{"compound": "Sr-Ni-Pd-In compound Sr2NiPdIn4", "space_group": "Amm2, orthorhombic", "method": "DFT-r2SCAN", "stiffness matrix element C11 [GPa]": 94.3, "stiffness matrix element C12 [GPa]": 53.9, "stiffness matrix element C13 [GPa]": 29.2, "stiffness matrix element C22 [GPa]": 101, "stiffness matrix element C23 [GPa]": 38.0, "stiffness matrix element C33 [GPa]": 57.9}